Computed values

AuSn2SiAs3 in Pc
functional: r2SCAN+rVV10
volume: 24.0 Å³ per atom

TiIrPdCu in F-43m
functional: HSE12s
volume: 13.9 Å³ per atom

CrTi2NbN4 in Cm, ↑↑↓ spin order
functional: PBEsol
volume: 9.4 Å³ per atom

ScSbO4 in Cmmm, -3% biaxial strain parallel to (010)
functional: r2SCAN
volume: 11.3 Å³ per atom

Ti5WCo4 in P4/mmm
functional: r2SCAN
volume: 13.5 Å³ per atom

CdZnO2 in P-4m2
functional: r2SCAN
volume: 13.9 Å³ per atom

BaZnPb6 in P4/mmm
functional: PBEsol
volume: 32.3 Å³ per atom

EuIr2Ga8 in Pbam
functional: r2SCAN
volume: 17.4 Å³ per atom